First-principles data

Ga3SiCN3 (Pm) by r²SCAN -> highest polar longitudinal frequency 894 cm-1
Ba2SiP2 (P2_1/c), valence-band holes by HSE06 with spin–orbit coupling -> highest power factor over relaxation time (300 K) 4.4 ×10¹⁰ W/(m K² s), highest power factor over relaxation time (600 K) 11 ×10¹⁰ W/(m K² s), highest power factor over relaxation time (900 K) 17 ×10¹⁰ W/(m K² s)
Cu2SiSe3 (Cmc21) by r2SCAN+rVV10 -> density 5.32 g/cm³, energy above competing phases 21 meV/atom, cohesive energy 3.87 eV/atom [measured: Cu2SiSe3 (β, monoclinic, Cc): density 5.237 g/cm³ (X-ray density)]
HfFe4Zn8 (I4/mmm) by r²SCAN -> states at Fermi level with spin-orbit coupling 0.62 per eV per atom, cohesive energy with spin-orbit coupling 2.80 eV/atom
InZn2PN4 (Pmn2_1) by the Bethe-Salpeter equation for an X-ray absorption spectrum (on r2SCAN's bands) -> cross-section at the first peak of the N K edge by the Bethe-Salpeter equation 2.26 Mb
Au4Rh (I4/m) by r²SCAN -> resistivity times mean free path along worst axis 17.1 ×10⁻¹⁶ Ω m²
Ir2RhCo2 (P-3m1) by r2SCAN with spin–orbit coupling -> orbital moments (spins along c, Co) 0.101 μB, orbital moments (spins along c, Rh) 0.005 μB, orbital moments (spins along a, Rh) -0.011 μB
GdLi3Sb2 (P-3m1), T/K = 300 by r²SCAN -> lattice thermal conductivity 4.9 W/(m K), isotopically pure lattice thermal conductivity 5.0 W/(m K), lattice thermal conductivity in 100 nm grains 3.2 W/(m K), lattice thermal diffusivity 2.8 mm²/s, isochoric heat capacity 1.74 MJ/(m³ K), heat capacity weighted anharmonic linewidth percent of frequency 2.3